{"compound": "Ba2Zn3", "space_group": "Cmcm, no. 63", "method": "r²SCAN", "E_hull [meV/atom]": 33, "cohesive energy E_c [eV/atom]": 1.88, "DOS at E_F [per eV per atom]": 0.80, "bare Sommerfeld coefficient [mJ/(mol K²)]": 9.45, "density [g/cm³]": 4.94}
{"compound": "V5W4Al", "space_group": "P4/mmm, no. 123", "method": "r²SCAN", "E_hull [meV/atom]": 51, "cohesive energy E_c [eV/atom]": 6.00, "DOS at E_F [per eV per atom]": 0.62, "bare Sommerfeld coefficient [mJ/(mol K²)]": 14.7, "density [g/cm³]": 11.69, "energy of formation including the spin-orbit interaction [eV/atom]": -0.107}
{"compound": "DyCoGa5", "space_group": "P4/mmm, no. 123", "method": "r²SCAN", "E_hull [meV/atom]": 0.0, "DOS at E_F [per eV per atom]": 0.25, "bare Sommerfeld coefficient [mJ/(mol K²)]": 4.13, "density [g/cm³]": 8.04}
{"compound": "Gd3Rh2Ag", "space_group": "P4/mmm, no. 123", "method": "r²SCAN", "E_hull [meV/atom]": 0.0, "cohesive energy E_c [eV/atom]": 4.91, "DOS at E_F [per eV per atom]": 0.60, "bare Sommerfeld coefficient [mJ/(mol K²)]": 8.52, "density [g/cm³]": 9.98}